Computed values

We ran r²SCAN on Sr₂Ru₂Si₂B (C2/m) and found that its bulk modulus is 66 GPa.

We ran r2SCAN+U on FeTiO₃ (P1̄) and found that its bulk modulus is 185 GPa. Experiment gives FeTiO3 (ilmenite, R-3) a bulk modulus of 170 GPa.